Simulation summary

Compound & Symmetry & System & Functional & Result \\
\hline
Sr$_4$Pt$_3$P & Pmm2 & - & r2SCAN & B$_0$ 51 GPa \\
Na$_3$MoO$_4$Cl & P4/nmm & at T = 300 K & r2SCAN & lattice thermal conductivity κ$_L$ 1.2 W/m-K; lattice thermal conductivity at a grain size of 100 nm 1.1 W/m-K; thermal diffusivity of the lattice 0.59 mm²/s; C$_V$ per unit volume 2.08 MJ/(m³ K) \\